First-principles data

- yttrium oxytelluride (space group I4/mmm), F_O, growth conditions most conducive to defect formation: r2SCAN with HSE06 band edges (remark: further charges may be stable) E_form at the VBM (q = +1) -1.66 eV
- Ge5Si11 (space group Cm), P on Ge's site, site 2a at 0.53 0 0.61, in the growth that favours it most: r2SCAN with HSE06 band edges E_form at the VBM (q = +1) -0.08 eV, E_form at the VBM (q = 0) 0.94 eV
- ordered Hg₀.₅Cd₀.₅Te (space group Pmn2₁), Teᵢ, growth conditions most conducive to defect formation: r2SCAN+rVV10 with HSE06 band edges (remark: further charges may be stable) E_form at the VBM (q = +2) 1.00 eV, E_form at the VBM (q = +1) 1.20 eV, E_form at the VBM (q = 0) 1.38 eV
- sulvanite Cu₃VS₄ (space group P4̄3m), Fe_Cu, growth conditions most conducive to defect formation: r2SCAN with HSE06 band edges E_form at the VBM (q = +1) -0.21 eV, E_form at the VBM (q = 0) 0.05 eV, E_form at the VBM (q = -1) 1.93 eV
- ordered Ca₃SbAs₀.₅P₀.₅ (space group P2₁/c), O_As, growth conditions most conducive to defect formation: r2SCAN+rVV10 with HSE06 band edges (remark: further charges may be stable) E_form at the VBM (q = +1) 0.56 eV, E_form at the VBM (q = -1) 4.46 eV
- zinc blende cadmium(II) telluride (space group F4̄3m), Cdᵢ, growth conditions most conducive to defect formation: r2SCAN+rVV10 with HSE06 band edges (remark: further charges may be stable) E_form at the VBM (q = +2) -0.53 eV, E_form at the VBM (q = +1) 0.66 eV, E_form at the VBM (q = 0) 1.96 eV
- MgZn3O4 (space group Cm), Zn vacancy, site 2a at 0.5 0 0.49, in the growth that favours it most: r2SCAN with HSE06 band edges (remark: further charges may be stable) E_form at the VBM (q = +3) 4.22 eV, E_form at the VBM (q = +2) 3.88 eV, E_form at the VBM (q = +1) 4.55 eV, E_form at the VBM (q = 0) 5.11 eV, E_form at the VBM (q = -1) 5.29 eV, E_form at the VBM (q = -2) 7.11 eV
- silver bismuth sulphide (space group R3̄m), S_Bi, growth conditions most conducive to defect formation: r2SCAN with HSE06 band edges (remark: further charges may be stable) E_form at the VBM (q = 0) 1.51 eV, E_form at the VBM (q = -1) 1.62 eV
- In2 P4 Sr3 (space group Pnnm), Hᵢ, growth conditions most conducive to defect formation: r2SCAN+rVV10 with HSE06 band edges E_form at the VBM (q = +1) 0.37 eV, E_form at the VBM (q = -1) 2.44 eV
- K3Al2As3 (space group P21/m), Si on Al's site, in the growth that favours it most: r2SCAN+rVV10 with HSE06 band edges E_form at the VBM (q = +1) -0.21 eV, E_form at the VBM (q = 0) 1.31 eV, E_form at the VBM (q = -1) 2.98 eV
- fergusonite yttrium orthotantalate (space group C2/c), Co_Ta, growth conditions most conducive to defect formation: r2SCAN with HSE06 band edges E_form at the VBM (q = +3) -0.16 eV, E_form at the VBM (q = +1) 1.66 eV, E_form at the VBM (q = 0) 2.64 eV, E_form at the VBM (q = -1) 4.00 eV, E_form at the VBM (q = -2) 6.46 eV
- Ag3 Nb1 S4 (space group P4̄3m), Nb_Ag, growth conditions most conducive to defect formation: r2SCAN+rVV10 with HSE06 band edges E_form at the VBM (q = +2) 2.20 eV, E_form at the VBM (q = +1) 2.02 eV, E_form at the VBM (q = 0) 2.93 eV, E_form at the VBM (q = -1) 5.08 eV